Computed values

At the r2SCAN meta-GGA level, wolframite-type InO₄V shows a per-atom electron population of the occupied O(2p) states of 4.8 and a DOS-weighted average of E − E_VBM over occupied O 2p states of -2.50 eV.
According to r2SCAN meta-GGA, Ce5PrN6 (C2/m) has a per-atom electron population of the occupied Ce(5d) states of 1.6, a DOS-weighted average of E − EF over occupied Ce 5d states of -2.79 eV, a per-atom electron population of the occupied Ce(4f) states of 1.0, a DOS-weighted average of E − EF over occupied Ce 4f states of -0.98 eV, a per-atom electron population of the occupied Pr(5d) states of 1.6 and a DOS-weighted average of E − EF over occupied Pr 5d states of -2.49 eV.
According to r2SCAN meta-GGA, Sr3Ga4Sn2 (C2/m) has a per-atom electron population of the occupied Ga(4s) states of 1.2, a DOS-weighted average of E − EF over occupied Ga 4s states of -6.85 eV, a per-atom electron population of the occupied Ga(4p) states of 2.6, a DOS-weighted average of E − EF over occupied Ga 4p states of -2.65 eV, a per-atom electron population of the occupied Sn(5s) states of 1.3 and a DOS-weighted average of E − EF over occupied Sn 5s states of -7.88 eV.
At the r2SCAN meta-GGA level, CeGdCu2O2Se2 (P4mm) shows a per-atom electron population of the occupied Se(4p) states of 4.8 and a DOS-weighted average of E − E_VBM over occupied Se 4p states of -4.68 eV.
At the r2SCAN meta-GGA level, MnNi₃ (Pmmm) shows a per-atom electron population of the occupied Mn(3d) states of 5.7, a DOS-weighted average of E − EF over occupied Mn 3d states of -2.50 eV, a per-atom electron population of the occupied Ni(3d) states of 8.8 and a DOS-weighted average of E − EF over occupied Ni 3d states of -2.11 eV.
According to r2SCAN meta-GGA, CuNbZn (I4mm) has a per-atom electron population of the occupied Nb(4d) states of 4.6, a DOS-weighted average of E − EF over occupied Nb 4d states of -1.95 eV, a per-atom electron population of the occupied Cu(3d) states of 9.7, a DOS-weighted average of E − EF over occupied Cu 3d states of -3.24 eV, a per-atom electron population of the occupied Zn(3d) states of 9.9 and a DOS-weighted average of E − EF over occupied Zn 3d states of -7.34 eV.
According to r2SCAN meta-GGA, GaNiS₂ (P-4m2) has a per-atom electron population of the occupied Ni(3d) states of 8.8, a DOS-weighted average of E − EF over occupied Ni 3d states of -1.95 eV, a per-atom electron population of the occupied Ga(4s) states of 1.0, a DOS-weighted average of E − EF over occupied Ga 4s states of -8.81 eV, a per-atom electron population of the occupied Ga(4p) states of 1.7 and a per-atom electron population of the occupied S(3p) states of 4.6.
According to r2SCAN meta-GGA, AgPbSm (P6₃mc) has a per-atom electron population of the occupied Pb(6p) states of 3.2 and a DOS-weighted average of E − EF over occupied Pb 6p states of -2.38 eV.
According to r2SCAN meta-GGA, IrY (Pnma) has a per-atom electron population of the occupied Y(4d) states of 1.9, a DOS-weighted average of E − EF over occupied Y 4d states of -2.22 eV, a per-atom electron population of the occupied Ir(5d) states of 8.1 and a DOS-weighted average of E − EF over occupied Ir 5d states of -2.40 eV.
According to r2SCAN meta-GGA, In₂TlZr₃ (P4/mmm) has a per-atom electron population of the occupied In(5s) states of 1.1, a DOS-weighted average of E − EF over occupied In 5s states of -6.17 eV, a per-atom electron population of the occupied In(5p) states of 2.3 and a DOS-weighted average of E − EF over occupied In 5p states of -2.78 eV.
At the r2SCAN+U level, Cl₇In₃U (Cm) shows a per-atom electron population of the occupied In(5s) states of 1.9, a DOS-weighted average of E − E_VBM over occupied In 5s states of -2.25 eV, a per-atom electron population of the occupied In(5p) states of 0.8, a per-atom electron population of the occupied U(6d) states of 2.1, a per-atom electron population of the occupied U(5f) states of 2.7 and a DOS-weighted average of E − E_VBM over occupied U 5f states of -1.33 eV.
According to r2SCAN+U+rVV10, Br₉Cs₃RbV₂ (C2/m) has a per-atom electron population of the occupied Cs(5p) states of 6.0, a DOS-weighted average of E − E_VBM over occupied Cs 5p states of -7.77 eV, a per-atom electron population of the occupied Rb(4p) states of 6.0, a DOS-weighted average of E − E_VBM over occupied Rb 4p states of -10.34 eV, a per-atom electron population of the occupied V(3d) states of 3.5 and a DOS-weighted average of E − E_VBM over occupied V 3d states of -1.70 eV.